DFT results

When NaCuOF in Pmmm, #47 is calculated with DFT-r2SCAN, the volume of the conventional unit cell is 46.28 Å³ and the number of formula units Z is 1.
When rutile magnesium fluoride is calculated with optB86b-vdW, the volume of the conventional unit cell (Z = 2) is 66.66 Å³.
We ran DFT-HSE06 on SrPb4Se5 in Immm, #71 and found that its volume of the conventional unit cell (20 atoms) is 593.7 Å³.
When Ni23Ge6Se4 in Amm2, #38 is calculated with r2SCAN+rVV10, the volume of the conventional unit cell is 811.1 Å³, the number of formula units Z is 2 and the volume per atom is 12.29 Å³.
We ran DFT-r2SCAN on Pd6VSe2S6 in R3, #146 and found that its volume of the conventional unit cell (hexagonal axes) is 839.2 Å³, its number of formula units Z is 3 and its volume per atom is 18.65 Å³.
When PdNiSi2 in Pmn21 is calculated with DFT-PBE, the volume of the conventional unit cell is 110.3 Å³ and the number of atoms in the cell is 8.
We ran DFT-r2SCAN on TiFeSb in Pnma and found that its volume of the conventional unit cell is 205.0 Å³ and its number of formula units Z is 4.
We ran r2SCAN+D3(BJ) on phosphorus sesquisulfide in R-3m, #166 and found that its volume of the conventional unit cell (hexagonal axes, Z = 6) is 747.8 Å³.
We ran r2SCAN+rVV10 on IrOs3Te8 in R-3, #148 and found that its volume of the conventional unit cell (hexagonal axes, 36 atoms) is 794.9 Å³.
When Zr4CoGa in P4/mcc, #124 is calculated with DFT-r2SCAN, the volume of the conventional unit cell (12 atoms) is 233.6 Å³.
When NaLiSe in Pnma, #62 is calculated with r2SCAN+rVV10, the volume of the conventional unit cell (Z = 4) is 230.6 Å³.
When ordered In0.5Al0.5F3 in R-3, #148 is calculated with DFT-r2SCAN, the volume of the conventional unit cell (hexagonal axes, 24 atoms) is 300.0 Å³.